Computed values

Task: estimate the r2SCAN+rVV10 result for NbHTeSe (space group R3m).
Answer: H quadrupolar coupling magnitude 0.042 MHz, maximum hydrogen nuclear quadrupole resonance (NQR) frequency 0.031 MHz, EFG tensor eigenvalue V_zz for Te -8.56 ×10²¹ V/m², asymmetry parameter η of the Te EFG tensor 0.00, EFG tensor eigenvalue V_zz for Se -3.06 ×10²¹ V/m² and asymmetry parameter η of the Se EFG tensor 0.00

Q: What does r2SCAN meta-GGA give for CrNiSi (space group P-62m)?
A: The Ni quadrupolar coupling magnitude is 5.80 MHz and the maximum nickel nuclear quadrupole resonance (NQR) frequency is 3.24 MHz.